Simulation summary

With r2SCAN+rVV10, we obtain for Ba2AsP (Cm) an effective electron mass in the b direction of 0.47 m_0, an electron effective mass along a direction 17° from [101̄] of 0.55 m_0 and an electron effective mass along a direction 26° from [101] of 1.9 m_0.